First-principles data

Calculations on wurtz-stannite Cu2CdSiSe4 with derived from AMSET without the carriers' screening of phonons (r2SCAN's bands fitted to HSE06's, with spin-orbit coupling), and from the phonons' Boltzmann equation (r2SCAN+rVV10) yield a peak n-type ZT at 600 K with the lattice thermal conductivity scaled from 300 K of 0.244.